{"formula": "KAg3Mn4F12", "sg": "Amm2", "xc": "PBE+U", "volume of the unit cell [Å³]": 577.6, "number of formula units Z": 2, "volume per atom [Å³]": 14.44}
{"formula": "ordered In0.75Ga0.25P0.5As0.5", "sg": "Cm", "xc": "GGA-PBE", "volume of the unit cell [Å³]": 424.3, "number of atoms in the cell": 16, "volume per atom [Å³]": 26.52}
{"formula": "ScZrRuIr", "sg": "F-43m", "xc": "PET-OMAD-S (machine-learned potential)", "volume of the unit cell [Å³]": 264.9, "number of formula units Z": 4, "volume per atom [Å³]": 16.55}
{"formula": "spinel TiS2", "xc": "WC", "volume of the unit cell (Z = 16) [Å³]": 890.8, "volume per atom [Å³]": 18.56}
{"formula": "AgBaF3", "sg": "Pm-3m", "xc": "GGA-PBE", "volume of the unit cell [Å³]": 95.57, "number of formula units Z": 1}
{"formula": "YNpIr3In", "sg": "P-3m1", "xc": "r²SCAN", "volume of the unit cell [Å³]": 229.6, "number of atoms in the cell": 12, "volume per atom [Å³]": 19.13}
{"formula": "CaPdH2", "sg": "Pmma", "xc": "r²SCAN", "volume of the unit cell [Å³]": 96.88, "number of formula units Z": 2}
{"formula": "Li7AmO6", "sg": "R3", "xc": "r²SCAN", "volume of the unit cell (hexagonal axes) [Å³]": 417.5, "number of atoms in the cell": 42, "volume per atom [Å³]": 9.940}
{"formula": "CrTi3(PO4)6", "sg": "R3", "xc": "HSE", "volume of the unit cell (hexagonal axes, 102 atoms) [Å³]": 1335}
{"formula": "YAgSe2", "sg": "P-421m", "xc": "r²SCAN+rVV10", "volume of the unit cell (Z = 2) [Å³]": 193.3}
{"formula": "tetragonal BaTiO3", "sg": "P4mm", "xc": "r²SCAN", "volume of the unit cell (5 atoms) [Å³]": 64.90}
{"formula": "PtAuSe4", "sg": "P2/m", "xc": "r²SCAN+D4", "volume of the unit cell (Z = 1) [Å³]": 130.0}
{"formula": "YZn2Ga2", "sg": "Fmmm", "xc": "OFR2", "volume of the unit cell (20 atoms) [Å³]": 348.5, "volume per atom [Å³]": 17.43}
{"formula": "SrLiBi", "sg": "P-6m2", "xc": "HSE", "volume of the unit cell [Å³]": 90.86, "number of formula units Z": 1}
{"formula": "Tb3Ni6Ga2", "sg": "Im-3m", "xc": "GGA-PBE", "volume of the unit cell (44 atoms) [Å³]": 704.4, "volume per atom [Å³]": 16.01}
{"formula": "Ca2CdC3N6", "sg": "C2/m", "xc": "GGA-PBEsol", "remark": "doubtful: it relaxed to a cell whose proportions differ from the given one's by over 8%", "volume of the unit cell (Z = 2) [Å³]": 332.6, "volume per atom [Å³]": 13.86}
{"formula": "TaIrAl", "sg": "P-62m", "xc": "r²SCAN", "volume of the unit cell (Z = 3) [Å³]": 139.7}
{"formula": "SnPb4S3Se2", "sg": "I4/mmm", "xc": "r²SCAN", "volume of the unit cell [Å³]": 548.7, "number of atoms in the cell": 20}
{"formula": "Sc3Co", "sg": "P63/mmc", "xc": "r²SCAN", "volume of the unit cell [Å³]": 154.0, "number of formula units Z": 2}
{"formula": "Sb2PoTe2", "sg": "P-3m1", "xc": "r²SCAN+D4", "volume of the unit cell (5 atoms) [Å³]": 172.3, "volume per atom [Å³]": 34.46}
{"formula": "BaNiO2", "sg": "Cmcm", "xc": "PET-OMat-S (machine-learned potential)", "volume of the unit cell [Å³]": 260.8, "number of atoms in the cell": 16}
{"formula": "La4Ni3O9", "sg": "Cmc21", "xc": "r²SCAN+U", "volume of the unit cell [Å³]": 865.9, "number of atoms in the cell": 64, "volume per atom [Å³]": 13.53}
{"formula": "ordered Mg0.25Cd0.5Zn0.25Te", "sg": "Pmm2", "xc": "PET-MAD-S 1.6 (machine-learned potential)", "volume of the unit cell [Å³]": 264.2, "number of atoms in the cell": 8}
{"formula": "HfSi3C2Ge2", "sg": "P3m1", "xc": "vdW-DF-cx", "volume of the unit cell (Z = 2) [Å³]": 243.1}
{"formula": "SbTeS3", "sg": "P21/m", "xc": "r²SCAN+rVV10", "volume of the unit cell (Z = 2) [Å³]": 267.8}
{"formula": "Mn4AsF5", "sg": "C2", "xc": "r²SCAN+U", "volume of the unit cell (Z = 2) [Å³]": 286.6}
{"formula": "CaSiF6", "sg": "Fm-3m", "xc": "GGA-PBEsol", "volume of the unit cell [Å³]": 488.4, "number of atoms in the cell": 32}
{"formula": "MgZrCo4", "sg": "F-43m", "xc": "HSE", "volume of the unit cell (Z = 4) [Å³]": 344.2}
{"formula": "C40 TiSi2", "sg": "P6222", "xc": "r²SCAN", "volume of the unit cell (9 atoms) [Å³]": 125.8}
{"formula": "Ba3Al2SnSi", "sg": "Imm2", "xc": "r²SCAN", "volume of the unit cell (14 atoms) [Å³]": 474.2, "volume per atom [Å³]": 33.87}
{"formula": "Hf6ScInN2", "sg": "Amm2", "xc": "GGA-PBEsol", "volume of the unit cell [Å³]": 355.3, "number of formula units Z": 2}
{"formula": "HfSiS", "sg": "P4/nmm", "xc": "PET-OMat-S (machine-learned potential)", "volume of the unit cell [Å³]": 100.3, "number of atoms in the cell": 6, "volume per atom [Å³]": 16.72}